- ordered Rb0.5K0.5MgF3 (Fm-3m): r2SCAN meta-GGA density 3.68 g/cm3, energy relative to competing phases 3 meV per atom, energy of cohesion 4.58 eV per atom
- Sm9S8F11 (Imm2): r2SCAN meta-GGA density 6.44 g/cm3, energy relative to competing phases 42 meV per atom
- LaCuTiO4 (Cmme): r2SCAN meta-GGA density 5.57 g/cm3, energy relative to competing phases 82 meV per atom, energy of cohesion 6.29 eV per atom
- FeAuSe2 (I-42d): r2SCAN+rVV10 CBM effective mass 1.27 m_e
- defect chalcopyrite HgAl2S4: r2SCAN meta-GGA high-frequency dielectric constant ε∞ 5.32
- In2ZrBr3Cl3 (R3): r2SCAN+rVV10 with independent particles and HSE06's gap, at 589 nm double refraction at 589 nm (if that is longer than the direct-gap wavelength) 0.091, index of refraction at λ = 589 nm (if hν is below the direct bandgap) 2.29
- CoNiGe (P63/mmc), double counting: fixed, kelvin: 600: PBEsol+DMFT at 600 K with a fixed double counting relative DMFT spectral weight of the magnetic ions at the poorer gap edge (taken as 0 for no gap or a gap set by a wide band) 0.0 %
- HfCo2B2 (I4/mmm): DFT (PBEsol) ρ(300 K) 7.4 micro-ohm cm
- Pb3Po2Se (P-3m1): derived from perturbation theory for the dielectric response (r2SCAN) refractive index for light polarised along the slowest principal axis 5.32, mean Born dynamical charge on Pb 5.94 e
- YB6 (Pm-3m), +4.5% biaxial strain in the (001) plane, other dimensions held: r2SCAN meta-GGA nearest-neighbor distance averaged over all atoms 1.886 Å, minimum first-shell coordination distance d_min of Y 3.079 Å, maximum first-shell bond length around yttrium 3.131 Å
- AgSnF8 (C2/m): r2SCAN meta-GGA largest atom-resolved magnetic moment 0.44 Bohr magnetons, magnetisation μ0M 0.00 T, magnetic energy difference ΔE = E_other − EFM (lowest-energy other order) -4 meV per magnetic atom
- Cs2CaF4 (I4/mmm): r2SCAN+rVV10 heat of formation -3.55 eV per atom
- CsPt4Ga4 (I4/m): r2SCAN+rVV10 heat of formation -0.52 eV per atom
- ordered Ga0.5Al0.5N (P3m1), +2.4% biaxial strain in the (0001) plane, other dimensions held: PET-OMat-S (machine-learned potential) energy relative to the unstrained structure 17.63 meV per atom, half-trace of the in-plane stress tensor (compression negative) 9.995 GPa
- Ti2VCN2 (I4/mmm): r2SCAN meta-GGA cell volume per atom 9.3 Å³ per atom
- K2TaNbO6 (P4/mmm), -0.5% biaxial strain in the (110) plane: HSE06@PBE calculated energy gap 3.50 eV; vs lab value: unstrained KTa0.5Nb0.5O3 (alloy): band gap 3.6 eV